First-principles data

We ran r2SCAN meta-GGA on O on C's site next to S on C's site in C (space group Fd-3m) (remark: O_C–S_C(0) has rearranged away from the named sites) and found that its E$_{b}$ (energy cost of separating the pair) for (O$_{\mathrm{C}}$-S$_{\mathrm{C}}$)$^{×}$ formed from O$_{\mathrm{C}}^{×}$ + S$_{\mathrm{C}}^{×}$ is 5.78 eV.
When TiVO4 (space group Pc) is calculated with r2SCAN+U+rVV10, the mass density is 4.51 g/cm^3.
We ran DFT-LDA on Al$_{2}$Au$_{2}$CuSc$_{2}$Zn (space group P$\bar{4}$m2, No. 115) and found that its density of states N(E) averaged over approximately E$_{F}$ ± 0.2 eV is 0.244 states/eV per atom.
When Ba$_{4}$S$_{3}$Te (space group Cmmm, No. 65) (at T = 300 K) is calculated with r2SCAN+rVV10, the a-axis lattice thermal conductivity is 3.0 W/mK, the lattice thermal conductivity κ$_{l}$ in the b direction is 2.5 W/mK and the κ$_{lat}$ (c axis) is 3.2 W/mK.
We ran r2SCAN+rVV10 on Br$_{6}$Cs$_{3}$Rh (space group C2/m, No. 12) and found that its splitting of the top two valence bands is 0.00 eV.
When BaCuMg$_{2}$Se$_{4}$ (space group Cmcm, No. 63) is calculated with r2SCAN meta-GGA, the partial DOS of Ba 5d states at E$_{F}$ per eV and Ba atom is 0.12, the partial DOS of Cu 3d states at E$_{F}$ per eV and Cu atom is 0.95 and the partial DOS of Se 4p states at E$_{F}$ per eV and Se atom is 0.70.
When O$_{8}$PmSe$_{2}$Tl (space group C2/m, No. 12) is calculated with r2SCAN meta-GGA, the electron effective mass m* is 0.85 m_e.
We ran r2SCAN+rVV10 on AgMg$_{3}$Sb$_{3}$ (space group P3m1, No. 156) and found that its cell volume per atom is 25.0 Å³ per atom.
When Au2SbP2 (space group C2/m) is calculated with r2SCAN meta-GGA, the cell volume per atom is 21.5 Å³ per atom.
When C$_{10}$H$_{11}$BrN$_{4}$ (space group P$\bar{1}$, No. 2) is calculated with r2SCAN+rVV10, the average Bader volume per C atom is 9.7 Å^3, the average Bader volume per H atom is 6.2 Å^3, the average Bader volume per N atom is 13.5 Å^3 and the average Bader volume per Br atom is 38.1 Å^3.
When anti-CdI2-type CTa$_{2}$ (under +2.25% shear between [1$\bar{1}$00] and [0001]) is calculated with r2SCAN meta-GGA (remark: doubtful: the k-mesh, or the interpolation on it, may be too coarse), the density of states N(E) averaged over approximately E$_{F}$ ± 0.2 eV is 0.230 states/eV per atom.
We ran r2SCAN+U on a (010)-oriented surface of double perovskite CrMn$_{2}$O$_{6}$Sb (2 O termination above MnO) and found that its local magnetic moment of the topmost Mn atoms is 4.10 Bohr magnetons and its local magnetic moment of the topmost Cr atoms is 2.29 Bohr magnetons.
We ran r2SCAN meta-GGA on amorphous Zr64B20Ta8W8 (remark: a learned potential made the glass) and found that its ρ is 7.907 g/cm^3, its CN_avg is 11.9, its average distance between bonded atoms is 2.984 Å and its formation energy per atom is -0.0438 eV atom⁻¹.
We ran HSEsol on Ca$_{6}$La (space group R$\bar{3}$, No. 148) and found that its cell volume per atom is 41.8 Å³ per atom.
We ran r2SCAN+rVV10 on AlGaO$_{8}$Sb$_{2}$ (space group P2, No. 3) (under biaxial strain of -0.5% in the (001) plane) and found that its cell volume per atom is 10.1 Å³ per atom.
We ran r2SCAN meta-GGA on Eu$_{2}$Pt$_{3}$Si$_{5}$ (space group Ibam, No. 72) and found that its absolute local spin moment on Eu including SOC is 6.62 Bohr magnetons.
When CoLa$_{8}$Pt$_{2}$Ru (space group P2/m, No. 10) is calculated with r2SCAN meta-GGA, the elastic constant C$_{44}$ is 4.1 GPa, the elastic constant C$_{55}$ is 15.6 GPa, the elastic constant C$_{66}$ is 20.2 GPa, the elastic constant C$_{15}$ is -8.4 GPa, the elastic constant C$_{25}$ is 0.9 GPa and the elastic constant C$_{35}$ is 0.8 GPa.
When RbBe2NpCl8 (space group R-3) is calculated with r2SCAN+rVV10, the net magnetic moment μ is 0.33 μ_B/atom.
We ran r2SCAN meta-GGA on Hf$_{2}$InTi$_{2}$ (space group Pmmm, No. 47) (under biaxial strain of -1% in the (001) plane) (remark: doubtful) and found that its energy relative to the unstrained structure is 2.487 meV/atom.
We ran r2SCAN meta-GGA on Ca2Pd3PtGa4 (space group P-4m2) and found that its spectral extent of optical hyperbolicity is 0.00 eV and its absorptive part ε$_{2}$ of the interband dielectric function averaged from 800 to 2500 nm is 45.
When CsRhF4 (space group P-1) is calculated with r2SCAN meta-GGA, the elastic constant C$_{11}$ is 57.8 GPa, the elastic constant C$_{12}$ is 14.7 GPa, the elastic constant C$_{13}$ is 14.9 GPa, the elastic constant C$_{22}$ is 23.8 GPa, the elastic constant C$_{23}$ is 19.0 GPa and the elastic constant C$_{33}$ is 36.3 GPa.
We ran r2SCAN meta-GGA on a (101)-oriented surface of Cr$_{9}$Ga$_{2}$Si (space group P4$_{2}$/mmc, No. 131) and found that its surface energy per unit area is 1.94 J/m2.
When Be$_{5}$Pt (space group F$\bar{4}$3m, No. 216) is calculated with r2SCAN meta-GGA, the cohesive energy per atom with spin-orbit coupling (SOC) is 4.51 eV atom⁻¹.
When Ir$_{4}$NbRh (space group Cmmm, No. 65) is calculated with r2SCAN meta-GGA, the n(Nb 4d) per atom summed over filled states is 4.1, the band center ε_4d − E$_{F}$ of occupied Nb states is -3.49 eV, the n(Rh 4d) per atom summed over filled states is 8.2, the band center ε_4d − E$_{F}$ of occupied Rh states is -3.32 eV, the n(Ir 5d) per atom summed over filled states is 7.9 and the band center ε_5d − E$_{F}$ of occupied Ir states is -3.51 eV.
We ran r2SCAN meta-GGA on SrCaBiBr (space group R3m) and found that its lowest optical phonon frequency at Γ (imaginary shown as negative) is 47.33 cm-1.
We ran HSE06 hybrid DFT on C$_{2}$H$_{20}$CdN$_{6}$O$_{12}$S$_{2}$ (space group P$\bar{1}$, No. 2) and found that its computed minimum direct band gap is 6.30 eV and its computed E$_{g}$^SOC is 6.22 eV.
When Cr/GaP (110) is calculated with r2SCAN meta-GGA, the specific interface energy γ$_{i}$ is 1.10 J/m2.
We ran HSE06 hybrid DFT on amorphous Si18Ga7Se56.2Te18.8 (remark: a learned potential made the glass) and found that its computed energy gap excluding band tails is 2.088 eV.
When Nb$_{3}$S$_{5}$ (space group P1, No. 1) is calculated with r2SCAN meta-GGA (remark: metallic, and in good metals electrons carry most of the heat), the B/G is 1.43, the speed of sound (longitudinal) is 5.92 km/s, the S-wave velocity V$_{S}$ is 3.56 km/s, the v$_{m}$ is 3.94 km/s, the θ$_{Debye}$ is 444 K and the minimum lattice thermal conductivity is 1.0 W/mK.
When Co$_{3}$H (space group P6$_{3}$/mmc, No. 194) is calculated with r2SCAN meta-GGA, the net magnetic moment μ is 1.26 μ_B/atom.
When Zr4BN (space group Cmmm) is calculated with r2SCAN meta-GGA, the mass density is 6.19 g/cm^3, the energy relative to competing phases is 105 meV/atom, the cohesive energy (E$_{coh}$) is 6.48 eV atom⁻¹ and the total DOS at the Fermi energy is 0.71 per eV per atom.
We ran HSE06 hybrid DFT on Cu$_{2}$MgO$_{4}$ (space group Fd$\bar{3}$m, No. 227) and found that its computed band gap E$_{g}$ is 2.09 eV.